Simulation summary

orthorhombic La2TiO5, T = 300 K
functional: r²SCAN
cubic anharmonic force as a percentage of the harmonic force at classical thermal displacements: 14
percent 4-phonon contribution to τ⁻¹ of heat-carrying phonons: 13
tunnelling contribution as a percentage of thermal conductivity: 20

ScHBrCl (No. 186), T = 600 K
functional: r2SCAN+rVV10
cubic anharmonic force as a percentage of the harmonic force at classical thermal displacements: 25
percent 4-phonon contribution to τ⁻¹ of heat-carrying phonons: 9
tunnelling contribution as a percentage of thermal conductivity: 2

Ca3Cu2Zn2P4 (No. 164), T = 600 K
functional: r²SCAN
cubic anharmonic force as a percentage of the harmonic force at classical thermal displacements: 29
percent 4-phonon contribution to τ⁻¹ of heat-carrying phonons: 12
tunnelling contribution as a percentage of thermal conductivity: 8

NaSr3Be3(BO3)3F4 (No. 160), T = 300 K
functional: r²SCAN
cubic anharmonic force as a percentage of the harmonic force at classical thermal displacements: 14
percent 4-phonon contribution to τ⁻¹ of heat-carrying phonons: 18
tunnelling contribution as a percentage of thermal conductivity: 30

vanadium(III) oxide chloride (No. 59), T = 600 K
functional: r2SCAN+U+rVV10
cubic anharmonic force as a percentage of the harmonic force at classical thermal displacements: 23
percent 4-phonon contribution to τ⁻¹ of heat-carrying phonons: 26
tunnelling contribution as a percentage of thermal conductivity: 3

Zr5Sb3S (No. 193), T = 300 K
functional: r²SCAN
cubic anharmonic force as a percentage of the harmonic force at classical thermal displacements: 15
percent 4-phonon contribution to τ⁻¹ of heat-carrying phonons: 11
tunnelling contribution as a percentage of thermal conductivity: 7

Mg2ZnN2 (C2/m), at 600 K
functional: r²SCAN
cubic anharmonic force as a percentage of the harmonic force at classical thermal displacements: 23
percent 4-phonon contribution to τ⁻¹ of heat-carrying phonons: 16
tunnelling contribution as a percentage of thermal conductivity: 14

TlAcI (R-3m), at 600 K
functional: r2SCAN+rVV10
cubic anharmonic force as a percentage of the harmonic force at classical thermal displacements: 30
percent 4-phonon contribution to τ⁻¹ of heat-carrying phonons: 21
tunnelling contribution as a percentage of thermal conductivity: 12

strontium cobalt vanadate (No. 110), T = 600 K
functional: r2SCAN+U
cubic anharmonic force as a percentage of the harmonic force at classical thermal displacements: 21
percent 4-phonon contribution to τ⁻¹ of heat-carrying phonons: 18
tunnelling contribution as a percentage of thermal conductivity: 64

chromium monogermanide (No. 198), T = 300 K
functional: r²SCAN
cubic anharmonic force as a percentage of the harmonic force at classical thermal displacements: 20
percent 4-phonon contribution to τ⁻¹ of heat-carrying phonons: 6
tunnelling contribution as a percentage of thermal conductivity: 4

Ba2RuO2Se2 (C2/m), at 600 K
functional: r²SCAN
cubic anharmonic force as a percentage of the harmonic force at classical thermal displacements: 30
percent 4-phonon contribution to τ⁻¹ of heat-carrying phonons: 13
tunnelling contribution as a percentage of thermal conductivity: 6

NbOF3 (Aem2), at 300 K
functional: r2SCAN+rVV10
cubic anharmonic force as a percentage of the harmonic force at classical thermal displacements: 16
percent 4-phonon contribution to τ⁻¹ of heat-carrying phonons: 21
tunnelling contribution as a percentage of thermal conductivity: 14

weberite-type Nd3NbO7 (No. 62), T = 600 K
functional: r²SCAN
cubic anharmonic force as a percentage of the harmonic force at classical thermal displacements: 21
percent 4-phonon contribution to τ⁻¹ of heat-carrying phonons: 19
tunnelling contribution as a percentage of thermal conductivity: 48

Na2MoO3(SeO3) (No. 198), T = 300 K
functional: r²SCAN
cubic anharmonic force as a percentage of the harmonic force at classical thermal displacements: 15
percent 4-phonon contribution to τ⁻¹ of heat-carrying phonons: 11
tunnelling contribution as a percentage of thermal conductivity: 32

K3B6O10Br (No. 160), T = 300 K
functional: r²SCAN
cubic anharmonic force as a percentage of the harmonic force at classical thermal displacements: 12
percent 4-phonon contribution to τ⁻¹ of heat-carrying phonons: 20
tunnelling contribution as a percentage of thermal conductivity: 15

BiSnSbO6 (No. 163), T = 300 K
functional: r²SCAN
cubic anharmonic force as a percentage of the harmonic force at classical thermal displacements: 14
percent 4-phonon contribution to τ⁻¹ of heat-carrying phonons: 8
tunnelling contribution as a percentage of thermal conductivity: 7